When a neutral Fe vacancy in MgFeF4 (space group C2/c) (Fe-rich) is calculated with r2SCAN+U, the change of net moment is 2 μB.
When a neutral Cr vacancy in Ba2CrO4 (space group Pnma) (Cr-rich) is calculated with r2SCAN+U, the change of net moment is 0.0 μB.
We ran r2SCAN on a neutral Si vacancy (V_Si) in Zr3SiO8 (space group I-42m) (Si-rich) and found that its change of net moment is 0.0 μB.
We ran r2SCAN+U on a neutral Cr vacancy (V_Cr) in CrLaTeO6 (space group P-31c) (Cr-rich) and found that its change of net moment is 2 μB.
We ran r2SCAN on a neutral Ca vacancy (V_Ca) in Ca2BiO6As (space group Cmc2_1) (Ca-rich) and found that its change of net moment is 0.0 μB.
We ran r2SCAN on a neutral Ca vacancy (Vac_Ca) in calcium pyrovanadate (Ca2V2O7) (space group P-1) (site 2i at 0.24 0.84 0.83, Ca-rich) and found that its change of net moment is 0.0 μB.
When a neutral Ge vacancy (V_Ge) in Ge2ON2 (space group Cmc2_1) (Ge-rich) is calculated with r2SCAN, the change of net moment is 0.0 μB.
When a neutral Ti vacancy (V_Ti) in TiGdO3 (space group Pnma) (Ti-rich) is calculated with r2SCAN+U, the change of net moment is 4 μB.